* tetragonal AgGe2Y2 (P4/mbm): PBE conventional cell volume 218.6 Å³, number of atoms in the cell 10
* W2SnTe4Se2 (P3m1): r2SCAN+rVV10 unit-cell volume (Z = 1) 238.9 Å³, volume per atom 26.54 Å³
* tetragonal PbS5Sn4 (I4): MACE-MPA-0 (machine-learned potential) volume of the conventional unit cell 515.8 Å³, number of atoms in the cell 20
* trigonal Cl6GeRbSc (P312): PBEsol cell volume (Z = 1) 272.9 Å³